Computed values

1. BeWO4 [P63mc], (10-10) surface: r²SCAN surface energy 0.36 J/m²
2. Ca2CrO4Cl [Pbcm]: r²SCAN+U shifted to the HSE06 gap calculated onset energy in excess of the band gap E$_{g}$ 0.27 eV, direct optical absorption onset E$_{onset}$ at 10 μm⁻¹ 4.58 eV, 589 nm absorption coefficient due to k-conserving transitions 0.00 per μm, η$_{max}$ of an ideal 0.5 μm thick solar cell (direct transitions only) 5.6 %
3. (001) Cu$_{16}$Cd$_{7}$GeSi$_{8}$Se$_{24}$S$_{8}$ surface [Cm, #8]: r²SCAN surface energy 0.64 J/m²
4. Pt$_{3}$SiGe$_{4}$ [Pm, #6]: r²SCAN density ρ 10.55 g/cm^3, average nearest-neighbour interatomic distance 2.467 Å, cell parameter a 5.372 Å, length of lattice vector b 3.773 Å, lattice parameter c 7.095 Å, β (conventional cell) 98.47 deg
5. Ac$_{3}$Si$_{2}$S$_{8}$I [C2/c, #15], antisite S on the I sublattice (S$_{\mathrm{I}}$), at the allowed chemical potentials that minimize its formation energy: r²SCAN+rVV10 with HSE06 band edges formation energy with the Fermi level at midgap 0.17 eV
6. VAs$_{2}$O$_{7}$ [P2$_{1}$, #4]: r²SCAN+U shifted to the HSE06 gap n(589 nm) at 41° from c 1.88, RI at 589 nm (along b) 1.95, refractive index for 589 nm light polarised at an angle of 24° to the a-axis 1.97
7. Ca$_{3}$Mg$_{4}$Zn$_{4}$ [Immm, #71]: r²SCAN resistivity–mean free path product along the worst axis 21.1 ×10⁻¹⁶ Ω m²
8. PdCo$_{2}$PtGe$_{2}$ [Amm2, #38]: vdW-DF2 average DOS within approximately ±0.4 eV of the Fermi level 0.694 states/eV per atom, highest spin magnetic moment among all atomic sites 1.131 μB
9. Rb2In2As2O7 [P-3m1]: r²SCAN energy above the convex hull 91 meV/atom, cohesion energy 4.09 eV per atom, density ρ 3.96 g/cm^3
10. Li$_{4}$TiIrO$_{6}$ [C2, #5]: r²SCAN shifted to the HSE06 gap calculated onset energy in excess of the band gap E$_{g}$ 0.15 eV, direct optical absorption onset E$_{onset}$ at 10 μm⁻¹ 1.96 eV, 589 nm absorption coefficient due to k-conserving transitions 25 per μm, η$_{max}$ of an ideal 0.5 μm thick solar cell (direct transitions only) 17.8 %
11. KNa$_{3}$Au$_{2}$P$_{2}$ [Pm, #6]: r²SCAN shifted to the HSE06 gap RI at 589 nm (along b) 3.06, n(589 nm) at 34° from c 2.73, refractive index for 589 nm light polarised at an angle of 48° to the a-axis 3.73
12. Ag$_{2}$MnGeTe$_{4}$ [I$\bar{4}$2m, #121]: r²SCAN+rVV10 net magnetic moment μ 0.00 Bohr magnetons per atom
13. YMgAl$_{4}$ [F$\bar{4}$3m, #216]: r²SCAN V/N 19.4 Å³/atom
14. TeO2 [Ima2], electrons: r²SCAN with spin–orbit coupling thermopower S with 1e+18 carriers/cm³ at 600 K -662 μV/K, thermopower S with 1e+19 carriers/cm³ at 600 K -464 μV/K, thermopower S with 1e+20 carriers/cm³ at 600 K -268 μV/K, thermopower S with 1e+21 carriers/cm³ at 600 K -107 μV/K
15. Ga$_{2}$SnI$_{6}$ [R3, #146]: r²SCAN+rVV10 shifted to the HSE06 gap refractive index in the long-wavelength limit 2.35, ion-clamped dielectric constant 5.53, real part of the complex refractive index at 589 nm 2.55, double refraction at long wavelengths 0.019, birefringence (λ = 589 nm) 0.025, direct optical absorption onset E$_{onset}$ at 1 μm⁻¹ 2.73 eV
16. Ba3PtTe2 [Fddd], (100) surface: the study of adsorption in HSE06 (starting from r²SCAN's structures) hydrogen adsorption energy calculated with the HSE06 hybrid functional 0.01 eV